[DFT-r2SCAN] amorphous Al2SiO5, W on Al's site, mean over sites (remark: the same calculation in HSE06 failed its lab check; a learned potential made the glass): transition level ε(2+/1+) measured from the VBM = 1.72 eV, transition level ε(1+/0) measured from the VBM = 2.85 eV, transition level ε(0/1−) measured from the VBM = 3.60 eV
[DFT-r2SCAN] Co2Ni7 in No. 162: product of resistivity and electron mean free path along the least favourable axis = 9.81 ×10⁻¹⁶ Ω m², degree of spin polarization of the current = 70 %
[r2SCAN+rVV10] ZrSe2 in P63mc, at 600 K: κL = 3.2 W/m·K, monoisotopic lattice thermal conductivity = 3.2 W/m·K, κL at 100 nm grain size = 2.4 W/m·K, lattice heat diffusivity = 2.0 mm²/s, constant-volume heat capacity = 1.57 MJ/(m³ K), heat-capacity-weighted phonon–phonon linewidth in per cent of frequency = 5.0
[r2SCAN+rVV10] CdC2H3PO3·H2O in No. 31 (remark: without LO-TO splitting): highest-frequency Γ mode without LO–TO splitting = 3519 cm^-1
[r2SCAN+U+rVV10] TlWH2Cl8 in P-1: Weiss temperature = 3.0 K
[DFT-r2SCAN] Co5Al4Ge in No. 123: logarithmic volume derivative of the magnetic moment = 2.28, bulk modulus B = 182 GPa
[DD-RSH-CAM] Ca2PdO4 in No. 55, O_i defect (remark: further charges may be stable): transition level ε(0/1−) measured from the VBM = 2.76 eV, transition level ε(0/1−) measured down from the CBM = 0.76 eV
[HSE06+SOC] InGa7Sb8 in No. 216, conduction-band electrons: absolute Seebeck coefficient S(T = 300 K) at doping level N = 1e+18 cm⁻³ = -110 μV/K, absolute Seebeck coefficient S(T = 300 K) at doping level N = 1e+19 cm⁻³ = -53 μV/K, absolute Seebeck coefficient S(T = 300 K) at doping level N = 1e+20 cm⁻³ = -74 μV/K
[r2SCAN+U] Fe15O16 in No. 2: shear modulus of elasticity = 65 GPa, Young's modulus E = 171 GPa
[DFT-r2SCAN] a-Fe0.43Co0.34B0.15Ta0.08 (remark: a learned potential made the glass; this method failed its lab check): phononic thermal conductivity kph at room temperature = 0.73 W/m·K
[DFT-r2SCAN] Y2Pt9Bi in No. 123: D(EF) = 0.45 per eV per atom
[r2SCAN+U ΔSCF, scaled to measurement] LaGeBO5 (lanthanum borogermanate) in No. 144: estimated E_abs (Ce³⁺, lowest 4f→5d) = 4.34 eV
[DFT-r2SCAN] BaPd(PO4)2 in R-3, at 600 K: phonon thermal conductivity along the a axis = 3.0 W/m·K, b-axis lattice thermal conductivity = 3.0 W/m·K, LTC along the c-axis = 1.6 W/m·K
[vdW-DF-cx] InGa3BBi5 in No. 160, on the lattice of InGa3BSb5: calculated electronic band gap = 0.00 eV
[r2SCAN+SOC] Ge(SO4)2 (germanium(IV) sulfate) in No. 15, conduction-band electrons: absolute Seebeck coefficient S(T = 600 K) at doping level N = 1e+18 cm⁻³ = -613 μV/K, absolute Seebeck coefficient S(T = 600 K) at doping level N = 1e+19 cm⁻³ = -416 μV/K, absolute Seebeck coefficient S(T = 600 K) at doping level N = 1e+20 cm⁻³ = -228 μV/K, absolute Seebeck coefficient S(T = 600 K) at doping level N = 1e+21 cm⁻³ = -91 μV/K
[DFT-r2SCAN] Y3MgPd2CuAl2 in No. 38: K0 = 87 GPa